DFT results

hybrid DFT (HSE06) gives the LaAg<sub>4</sub>Al<sub>2</sub>(100) surface (I4/mmm) (7.0 Å film) (remark: doubtful) an electronic DOS in a window of about ±0.2 eV centered on the Fermi energy of 0.423 states/eV per atom. DFT (PBEsol) predicts that Y<sub>2</sub>ScHf<sub>3</sub>Ir<sub>6</sub> (Immm) has an E<sub>form</sub> of -0.85 eV/atom. DFT (r2SCAN) predicts that La<sub>6</sub>Pt<sub>5</sub> (C2/m) has a g(E<sub>F</sub>) of 0.76 per eV per atom. HISS gives a sheet of Sn2SSe3 (Cm) (1 layer) a calculated direct gap E<sub>g</sub>,dir of 1.959 eV. DFT (r2SCAN) gives CaPt<sub>2</sub>SnSi (P4/nmm) a position of the reflectivity dip of 400 nm and a reflectance at the local minimum of the reflection spectrum of 33 %. DFT (PBEsol) predicts that V<sub>8</sub>SO<sub>15</sub> (Imm2) has a lattice parameter along the a axis of 6.360 Å, a unit cell dimension b of 11.41 Å and a c-axis length of 6.677 Å. DFT (PBEsol) gives scheelite-type LuVO4 (I41/a) (+1.6% biaxial strain in the (001) plane) (remark: doubtful) a m<sub>h</sub>* (harmonic average over directions) of 2.089 m_e. r²SCAN with HSE06 band edges gives Sb on Si's site in Ti2Pt2SnSi (Pm) (site 1b at 0.62 0.5 0.37, in the growth that favours it most) (remark: further charges may be stable) a charge-state +1 formation energy (E<sub>F</sub> at the VB maximum) of -1.02 eV and a charge-state 0 formation energy (E<sub>F</sub> at the VB maximum) of 0.39 eV.